Calculated properties

- trigonal SrPtRuO₆ (P312): DFT-r2SCAN (remark: metallic, and in good metals electrons carry most of the heat) bulk over shear modulus 2.82, longitudinal sound speed 4.86 km/s, transverse sound speed 2.38 km/s, mean sound speed 2.68 km/s, Debye temperature 331 K, minimum lattice thermal conductivity 0.93 W/(m K)
- tetragonal Dy₂CuGa (P4/mmm), uniaxial strain ε = -1.5% along [001]: DFT-HSE06 (remark: not the ground state) magnetic moment 2.61 μB/atom
- trigonal Sc₂TiN₃ (P3̄m1): DFT-r2SCAN width of the clear window above the lowest plasmon 0.00 eV, width of the hyperbolic range of photon energy 0.25 eV, chroma C* 4, lightness L* 52, redness a* -2, yellowness b* 3
- orthorhombic MgPd₅Au₆ (Cmmm): DFT-r2SCAN reflectance (450 nm) 51 %, reflectance (550 nm) 55 %, reflectance (633 nm) 60 %, reflectance (650 nm) 61 %
- Y2Al2Si2As (R-3m), (01-15) surface: RPBE adsorption energy of N by RPBE -0.23 eV
- monoclinic La₄Co₂Ni₅ (P2/m): DFT-r2SCAN states at the Fermi level 0.54 per eV per atom
- trigonal SrZnCoF₆ (P3̄1c): r2SCAN+U electron mass (in the ab plane) 23 m_e
- pretulite (ScPO₄): DFT-HSE06 calculated least direct gap 6.99 eV, density 3.69 g/cm³, energy above competing phases -117 meV/atom [observed: density = 3.7 g/cm³ (tetragonal)]
- triclinic C₁₀H₁₈N₄O₄S₃ (P1̄): r2SCAN+rVV10 shifted to the HSE06 gap refractive index at 589 nm (at 39° from a) 1.67, refractive index at 589 nm (nearly perpendicular to the ac plane) 1.72, refractive index at 589 nm (at 28° from c) 1.81
- tetragonal MoPd₆In (P4/mmm): DFT-r2SCAN (remark: metallic, and in good metals electrons carry most of the heat) bulk over shear modulus 2.41, longitudinal sound speed 5.00 km/s, transverse sound speed 2.58 km/s, mean sound speed 2.89 km/s, Debye temperature 346 K, minimum lattice thermal conductivity 0.91 W/(m K)
- monoclinic GaBr₂I (C2/m), at p = 6 GPa: HSE06+D3(BJ) calculated smallest direct gap 3.662 eV
- ZnCr2Se2S2 (F-43m): DFT-r2SCAN vibrational free energy (50 K) 39 meV/atom, vibrational free energy (100 K) 37 meV/atom, vibrational free energy (200 K) 22 meV/atom, vibrational free energy (298 K) -2 meV/atom, vibrational free energy (600 K) -118 meV/atom, vibrational free energy (1000 K) -331 meV/atom
- Ca2NiPt3Sb4 (P-4m2): DFT-r2SCAN colour CIELAB (L*) 71, colour CIELAB (a*) 7, colour CIELAB (b*) 3, colour CIELAB (C*) 8
- orthorhombic SrAg₂SiS₄ (I222): DD-RSH-CAM with spin-orbit coupling calculated excess of the least direct gap over the band gap by DD-RSH-CAM 0.44 eV
- rhombohedral CdHgSeTe(112̄0) surface (R3m), 8.9-Å-thick slab: HSEsol calculated band gap 1.52 eV
- NbMn8Co3 (P3m1): vdW-DF-C09 density of states within about 0.4 eV of the Fermi level 1.322 states/eV per atom, spin polarisation near the Fermi level 5.50 %, largest spin moment on one atom 1.195 μB
- monoclinic Hf₃ZrS₄Te₄ (Pm), two-dimensional crystal, number of layers: 1: mBEEF (remark: doubtful: it includes the strain energy of another functional's geometry) formation energy -1.29 eV/atom
- monoclinic YBiIrSe₅ (C2/m): r2SCAN+rVV10 volume 23.7 Å³/atom
- Li8As2Po (Immm): DFT-r2SCAN electron effective mass 0.38 m_e
- ScCu₂Ga on InP(100): DFT-r2SCAN interface energy -0.14 J/m²
- Cu2CdSiSe4 (I-42m), on the lattice of Cu2CdGeSe4: DFT-HSE06 calculated band gap 1.44 eV
- tetragonal La₂AgGa₇ (P4mm): DFT-r2SCAN shear modulus 30.1 GPa, Young's modulus 79.8 GPa, Poisson ratio 0.32, density 7.06 g/cm³, hydrostatic bulk modulus 74.9 GPa
- triclinic KMnTiS₃ (P1̄): DFT-r2SCAN volume 21.6 Å³/atom
- tetragonal LaZnAl₃ (I4̄m2): DFT-HSE06 calculated band gap 0.00 eV
- hexagonal Ba₂Sr₃Zn₇ (P6̄2m): DFT-r2SCAN plasma frequency 2.59 eV, rms Fermi velocity 3.43 ×10⁵ m/s, resistivity times mean free path 30.0 ×10⁻¹⁶ Ω m², lowest plasma frequency 1.47 eV, highest plasma frequency 3.97 eV, resistivity times mean free path along best axis 15.0 ×10⁻¹⁶ Ω m²
- rhombohedral Ni₃Bi₂Se₂ (R3̄m): r2SCAN+rVV10 formation energy -0.17 eV/atom
- Al0.1875Ga0.8125As/GaAs on GaAs(001): HSE06+SOC electron barrier from the first layer into the second -0.119 eV, hole barrier from the first layer into the second -0.110 eV, calculated first layer's gap 1.53 eV, calculated second layer's gap 1.30 eV
- NiCu2Zn3 (P-3m1): DFT-r2SCAN bulk modulus 146 GPa
- cubic Sc₄NiIn₁₂ (Im3̄m): DFT-r2SCAN interband ε2 (3 eV) 16, interband ε2 (5 eV) 7.3
- anatase TiO2 (I41/amd), Mg on Ti's site next to Mg on Ti's site: DFT-r2SCAN (remark: the host may rearrange around Mg_Ti–Mg_Ti(-1)) binding energy (positive if they attract) (Mg_Ti(-1) + Mg_Ti(0) → Mg_Ti–Mg_Ti(-1)) 1.17 eV
- tetragonal Li₅La₅Si₄N₁₂(110) surface (P4̄b2), a half layer of La₄N₄ termination above N, from the bulk band edges: DFT-r2SCAN surface ionization energy 3.47 eV
- hexagonal ScPdGa (P6₃/mmc): DFT-r2SCAN resistivity times mean free path along worst axis 15.9 ×10⁻¹⁶ Ω m²